Calculated properties

With r2SCAN+SOC, we obtain for a Hf substitutional on Ta (HfTa) (12-fold site) in Ta₃B₂ (space group P4/mbm) (substituted fraction x = 1/24) an energy of substitution of 0.84 eV.
Calculations on an Ir substitutional on Pt (IrPt) (site 4 of 4) in Pt₉CuSn₂ (space group P4/mmm) (substituted fraction x = 1/18) with rev-vdW-DF2 (remark: doubtful: it includes the strain energy of another functional's geometry) yield an energy of substitution of 0.71 eV.
With GGA-PBEsol, we obtain for a Zr substitutional on Nb (ZrNb) (site 4 of 4) in MgNb₄O₁₀ (space group P1) (substituted fraction x = 1/8) an energy of substitution of -2.09 eV.
With HSE, we obtain for a P substitutional on B (PB) in AlB2-type ZrB₂ (substituted fraction x = 1/16) an energy of substitution of 2.33 eV.
With GGA-PBEsol, we obtain for a Ge substitutional on O (GeO) (site 3 of 5) in B-type Y₂O₃ (substituted fraction x = 1/27) an energy of substitution of 9.77 eV.
With HSE, we obtain for a Ba substitutional on K (BaK) in KAuBr₆ (space group P1̄) (substituted fraction x = 1/4) (remark: doubtful: it includes the strain energy of another functional's geometry) an energy of substitution of -2.13 eV.
Calculations on a Ge substitutional on Cu (GeCu) in rhombohedral LaCuO₃ (substituted fraction x = 1/8) with r²SCAN (remark: doubtful) yield an energy of substitution of -3.47 eV.
Calculations on a Cl substitutional on Se (ClSe) (site 2 of 9) in a sheet of HfSn₄SSe₉ (substituted fraction x = 1/18) with GGA-PBEsol yield an energy of substitution of -1.30 eV.
Calculations on a Hg substitutional on Zn (HgZn) (next to 6 Pd and 8 Zn) in Pd₂Zn₃ (space group R3̄m) (substituted fraction x = 1/21) with HSE yield an energy of substitution of 0.86 eV.
Calculations on Cd substituting for Al (9-fold site) in Ti6Rh7Al16 (space group Fm-3m) (1 in 16) with GGA-PBEsol yield an energy of substitution of 1.96 eV.
With PET-MAD-S 1.6 (machine-learned potential), we obtain for a Si substitutional on Al (SiAl) (3-fold site) in PdAl₃ (space group P2₁/m) (substituted fraction x = 1/36) (remark: doubtful) an energy of substitution of 1.11 eV.
With r2SCAN+D3(BJ), we obtain for a Bi substitutional on Te (BiTe) in AuTeH (space group P1̄) (substituted fraction x = 1/12) an energy of substitution of 0.61 eV.